First-principles data

* Ba₃TaTi₂O₉ (P-3m1, no. 164): r2SCAN meta-GGA V/N 13.2 Å³/atom
* amorphous zinc tin indium oxide (Sn/(Zn+Sn+In) = 0.24, In/(Zn+Sn+In) = 0.17): r2SCAN with HSE06's shift (remark: a learned potential made the glass) refractive index n at λ = 633 nm 2.106
* YHfAg (P2₁/m, no. 11): HSEsol theoretical bandgap 0.00 eV
* Y₂MgMnO₆ (P2₁/c, no. 14): r2SCAN+U Y-site Vzz -7.38 ×10²¹ V/m², EFG asymmetry parameter η at the Y site 0.27, Mg-site Vzz -0.37 ×10²¹ V/m², EFG asymmetry parameter η at the Mg site 0.78, magnitude of e²qQ/h at the Mg site 1.79 MHz, frequency of the uppermost Mg NQR line 0.491 MHz
* Cs₅Au₂OI (Immm, no. 71): r2SCAN+rVV10 average Bader volume of Cs 38.5 Å^3, average Bader volume of Au 49.9 Å^3, average Bader volume of O 18.2 Å^3, average Bader volume of I 62.1 Å^3
* TlAg₆O₈(NO₃) (Fmm2, no. 42): r2SCAN meta-GGA dNN(N–O) 1.25 angstrom, dNN(Ag–O) 2.06 angstrom, dNN(Tl–O) 2.42 angstrom
* Ti₃MoGa₂ (P4/mmm, no. 123): r2SCAN meta-GGA magnetization M 0.00 μB per atom
* LaPd₂Ag (R-3m, no. 166): r2SCAN meta-GGA average Bader volume of La 21.8 Å^3, average Bader volume of Pd 21.7 Å^3, average Bader volume of Ag 20.4 Å^3
* Ag2SnF8 (C2/m): r2SCAN meta-GGA C44 6.6 GPa, C55 8.7 GPa, C66 10.7 GPa, C15 -8.1 GPa, C25 -5.0 GPa, C35 -10.1 GPa
* NaNiIO₆ (P312, no. 149): r2SCAN meta-GGA Na-projected ⟨ωph⟩ 174 1/cm, Ni-projected ⟨ωph⟩ 368 1/cm, I-projected ⟨ωph⟩ 264 1/cm, O-projected ⟨ωph⟩ 482 1/cm
* Co21NiPt2 (Immm): r2SCAN meta-GGA V/N 11.3 Å³/atom
* AuSbO₃ (C2/m, no. 12), at 300 K: r2SCAN meta-GGA third-order force as a percentage of the second-order force for classical thermal displacements 14, four-phonon scattering as a percentage of all scattering of heat-carrying phonons 19, coherences' conductivity κC as a percentage of total lattice thermal conductivity 1
* SnGe₂Se₃ (P3m1, no. 156): r2SCAN+rVV10 and r2SCAN (remark: signs depend on the cell's orientation) d15 -203 pC/N, d22 -75.2 pC/N, d31 25.5 pC/N, d33 -123 pC/N
* Cu₃BSe₄ (I-42m, no. 121): r2SCAN meta-GGA E_f -0.22 eV/atom
* amorphous lanthanum-aluminum-oxygen (20 at.% La, 20 at.% Al and 60 at.% O), Nb atom occupying an Al site (Nb_Al): HSE06 hybrid DFT (remark: this method missed its lab check; a learned potential made the glass) standard deviation of the vertical +2 → +1 trap level above the valence band edge, taken over sites 0.30 eV, standard deviation of the vertical +1 → +2 trap level above the valence band edge, taken over sites 0.42 eV, standard deviation of the vertical 0 → +1 trap level above the valence band edge, taken over sites 0.32 eV, standard deviation of the vertical -1 → 0 trap level above the valence band edge, taken over sites 0.49 eV
* Ni₁₂AlP₃ (P4/mmm, no. 123), -0.8% biaxial strain in the (100) plane: PET-MAD-S 1.6 (machine-learned potential) V/N 10.3 Å³/atom